Within r2SCAN+rVV10, Br2Cl4Rb2Rh (I4/mmm) is found to have an electrons per atom (filled shells, Cl 3p) of 5.5 and a band centre from the Fermi level (filled shells, Cl 3p) of -2.03 eV.
GaMgZn4 (F-43m) was studied in r²SCAN, where its formation energy equals 0.00 eV per atom.
the CeO2(111) (fluorite type)–Zn(0001) interface was studied in r2SCAN+rVV10 (remark: this method failed a lab check: a work of adhesion's change between two substrates), where its work of separation equals 0.96 J/m², its work of adhesion (at most twice the metal's surface energy) equals 0.96 J/m² and its contact angle equals 48 degrees.
PtSi2 (Pnnm) was studied in r²SCAN, where its elastic constant (C11) equals 334 GPa, its elastic constant (C12) equals 130 GPa, its elastic constant (C13) equals 123 GPa, its elastic constant (C22) equals 323 GPa, its elastic constant (C23) equals 82.3 GPa and its elastic constant (C33) equals 194 GPa.
Na4Y3CrS8 (R-3m) was studied in r²SCAN, where its mean Bader basin volume (Na) equals 9.3 Å³, its mean Bader basin volume (Y) equals 14.1 Å³, its mean Bader basin volume (Cr) equals 10.8 Å³ and its mean Bader basin volume (S) equals 31.8 Å³.
Within r2SCAN+rVV10, amorphous H10N23Si67 (2.348 g/cc) (remark: a learned potential made the glass) is found to have a pressure of -1.3 GPa.
Within r²SCAN, IrNiP2Sr (I-4m2) (on the lattice of CaIrNiP2) is found to have a resistivity times mean free path, ρλ (along c) of 12.90 10⁻¹⁶ Ω m².
A P vacancy defect in AgPS (Pnma) was studied in r2SCAN with HSE06 band edges, where its transition level above valence band (+1/0) equals 0.48 eV, its transition level below conduction band (+1/0) equals 0.40 eV, its transition level above valence band (0/-1) equals 0.72 eV and its transition level below conduction band (0/-1) equals 0.17 eV.
PrEr3S6 (P21/m) was studied in r²SCAN, where its electron Frohlich coupling equals 1.52, its electron polaron binding equals 58 meV, its electron polaron mass equals 0.93 m_e, its hole Frohlich coupling equals 1.62, its hole polaron binding equals 62 meV and its hole polaron mass equals 1.0 m_e.
Substitutional La on the Y site in Cu4Ga3PtY2 (P-4m2) (1 in 8) was studied in GGA-PBEsol, where its substitution energy equals 0.23 eV.
Within r2SCAN+rVV10, C30H14CuF8O4 (P-1) is found to have an other spins edge below the valence band top of 0.42 eV and an other spins edge above the conduction band bottom of 0.71 eV.
Within r²SCAN, FLa3N4Si (Pnma) is found to have an energy above hull of 0.0 meV/atom, a cohesive energy of 6.11 eV/atom and a density of 6.51 g/cm³.
C38-type manganese aluminum germanide was studied in GGA-PBEsol, where its current weighted mean free path at 300 K equals 10 nm and its currents spin polarisation towards the majority equals 90 %.
Within r²SCAN, CrZn2Al (P4/mmm) is found to have a formation energy of -0.08 eV per atom.
CdHg2Te3 (Cc) (temperature: 300) was studied in Boltzmann equation in PBEsol, where its mean width of the phonons, as a share of their frequency, at 300 K by the Boltzmann equation in PBEsol equals 4.28 %.
A (20-1) slab of Cr2MnSe4 (C2/m) (top layer Se, then Cr, from the bulk band edges) was studied in r²SCAN, where its surface electron affinity equals 4.62 eV.